DFT results

compound	symmetry	theory	remark	result
monoclinic ordered Mo0.75W0.25O3	Pm, No. 6	DFT-PBEsol	-	highest Γ-point phonon frequency of the simulation cell 1011 1/cm
α-TiBr3	-	r2SCAN+D3(BJ)	-	highest Γ-point phonon frequency of the simulation cell 287.4 1/cm; largest on-site spin moment 0.911 μB
Li4Ti4Pt4Al3Ga	I4mm	PET-OMAD-S (machine-learned potential)	-	highest Γ-point phonon frequency of the simulation cell 451.9 1/cm
Mo2Au	Fmmm	EAM (force field)	doubtful: it relaxed to a cell whose proportions differ from the given one's by over 8%	highest Γ-point phonon frequency of the simulation cell 243.8 1/cm
MgCd5S6	Cm	DFT-PBEsol	-	highest Γ-point phonon frequency of the simulation cell 335.1 1/cm; excess enthalpy over a mechanical mixture of F-43m CdS and F-43m MgS 0.395 meV atom⁻¹
Sr3Ag2Zn	P2/m	PET-OMAD-S (machine-learned potential)	-	highest Γ-point phonon frequency of the simulation cell 128.9 1/cm
orthorhombic TlInZnSiTe4	I222, No. 23	DFT-PBEsol	doubtful: differences from other cells or methods may come from unequal k-meshes, smearings or other settings	highest Γ-point phonon frequency of the simulation cell 331.0 1/cm
AlB2-type LuB2	P6/mmm, No. 191	PET-OMat-S (machine-learned potential)	-	highest Γ-point phonon frequency of the simulation cell 708.6 1/cm
monoclinic ordered W0.5Mo0.5S2	Cm, No. 8	rVV10	-	highest Γ-point phonon frequency of the simulation cell 430.3 1/cm
Ba2Ca2Zn2BiAs3	Cm	DFT-PBEsol	-	highest Γ-point phonon frequency of the simulation cell 227.7 1/cm; excess enthalpy over a mechanical mixture of Cmc21 BaCaZnBi2 and Cmc21 BaCaZnAs2 23.51 meV atom⁻¹
L12 VRh3	-	PET-OMAD-S (machine-learned potential)	-	highest Γ-point phonon frequency of the simulation cell 284.1 1/cm
monoclinic aluminum sulfide (Al2S3)	Cc, No. 9	DFT-PBEsol	-	highest Γ-point phonon frequency of the simulation cell 497.2 1/cm